Calculated properties

Within r²SCAN, Ta2CN in P3m1 (-3% biaxial strain in the (0001) plane, other dimensions held) (remark: without LO-TO splitting) is found to have a highest Γ-point phonon frequency of 748 cm^-1. Within r2SCAN+rVV10, Hg5RbBr11 in C2/m is found to have an energy above the ground-state hull of 1 meV atom⁻¹, a cohesion energy of 1.95 eV/atom, a volumetric mass density of 6.09 g/cm^3 and an E_form (SOC) of -0.718 eV/atom. Within GGA-PBEsol, In2PSb in P-4m2 is found to have a density of states N(E) averaged over approximately E_F ± 0.2 eV of 0.391 states/eV per atom and an average v_F of 9.807 10⁵ m/s. Within r²SCAN, Cu3Al in Cmmm (constrained to the NiCu3 lattice) is found to have an avg. NN distance r_NN of 2.500 Å and a mean Al-site bond distance (CN = 12) of 2.506 Å. Within r²SCAN, AuBaGe2 in Cmcm is found to have a CIELAB lightness L* of 73, a colour parameter a* of 2, a CIE b* of 0.00 and a CIE 1976 a,b chroma of 2. Sc4Ca3O8 in P4332 was studied in r²SCAN, where its minimum principal-axis plasma energy ħω_p,min equals 2.82 eV, its median-to-maximum ratio of the plasma frequencies along the three principal axes equals 1, its planar-surface α_s equals 55 %, its visible light transmittance of a film 10 nm thick equals 96 %, its localized surface plasmon resonance quality factor −ε_1/ε_2 at 633 nm equals 0.05 and its reflectance (633 nm) equals 20 %. Li2Ca2IrO6 in C2/m was studied in r2SCAN shifted to the HSE06 gap, where its computed absorption onset energy minus bandgap equals 0.04 eV, its photon energy at which the direct absorption coefficient reaches 10 μm⁻¹ equals 2.41 eV, its direct contribution to the absorption coefficient at 589 nm equals 0.00 per μm and its photovoltaic efficiency limit of a 0.5 μm film from direct optical transitions equals 14.4 %. MgThN2 in Pnma was studied in r2SCAN + spin-orbit coupling, where its r2SCAN band gap with spin-orbit coupling equals 0.73 eV.